Calculated properties

Formula & Symmetry & System & Method & Remark & Result \\
\hline
YScAu4Ga2 & R-3m & - & r2SCAN meta-GGA & - & width of the hyperbolic region 0.00 eV; avg. Im ε$_{inter}$ for λ from 800 to 2500 nm 44 \\
monoclinic Rh$_4$PdPt$_3$ & C2/m & - & r2SCAN meta-GGA & - & E$_f$ 0.01 eV per atom \\
monoclinic K$_3$GaP$_2$ & C2/c & - & HSE06 hybrid DFT & - & E$_f$ -0.42 eV per atom \\
largely disordered BaTi on amorphous HfO2 with 2 O/nm² between them & - & - & r2SCAN with HSE06 band edges & a learned potential made the glass; doubtful & p-type barrier height 4.614 eV \\
monoclinic Ag$_7$PbP$_3$S$_{12}$ & P2$_1$/c & - & revPBE+D3 & - & E$_f$ -0.23 eV per atom \\
triclinic ZnIn$_2$Te$_3$S & P1 & - & r2SCAN and r2SCAN+rVV10 & signs depend on the cell's orientation & Pockels coefficient r$_{63}$ -5.57 pm/V; Pockels coefficient r$_{52}$ -5.07 pm/V; Pockels coefficient r$_{41}$ -4.88 pm/V; Pockels coefficient r$_{53}$ 1.33 pm/V; Pockels coefficient r$_{13}$ 1.09 pm/V; Pockels coefficient r$_{31}$ 0.81 pm/V \\
tetragonal SrAl$_2$Te$_4$ & P4/nbm & - & r2SCAN+rVV10 & - & elastic constant C$_{11}$ 42.1 GPa; elastic constant C$_{12}$ 20.5 GPa; elastic constant C$_{13}$ 16.2 GPa; elastic constant C$_{33}$ 76.6 GPa; elastic constant C$_{44}$ 19.5 GPa; elastic constant C$_{66}$ 18.4 GPa \\
tetragonal BaCaSbF & P4/nmm & - & HSE06 hybrid DFT & - & calculated electronic band gap 1.74 eV \\
tetragonal CaPd$_4$Sn$_6$ & I$\bar{4}$2m & - & r2SCAN meta-GGA & - & unscreened free-carrier plasma energy ħω_p 3.88 eV; minimum unscreened plasma energy over polarizations 3.09 eV; lowest plasmon frequency 12.74 eV; LSPR quality factor −ε′/ε″ (λ = 633 nm) 0.20; solar-weighted absorptance of an optically thick sample 36 %; visible transmittance T$_{vis}$ at a film thickness of 10 nm 25 % \\
post-perovskite MgGeO3 & Cmcm & at 300 K & r2SCAN meta-GGA & - & ω at 50% κ$_{ph}$ accumulation 121 cm⁻¹; ω at 90% κ$_{ph}$ accumulation 418 cm⁻¹ \\
monoclinic ZrO$_2$ & - & calcium at the zirconium position & PBE0 & the host may rearrange around Ca_Zr(0) & metastable acceptor level (0/-1) above E$_v$ 2.05 eV \\
tetragonal CoTa$_2$O$_6$ & P4$_2$/mnm & at 300 K & r2SCAN+U & - & third-order force as a percentage of the second-order force for classical thermal displacements 14; four-phonon share of heat-carrying phonon scattering in per cent 14; percentage of lattice thermal conductivity from wave-like tunnelling 10 \\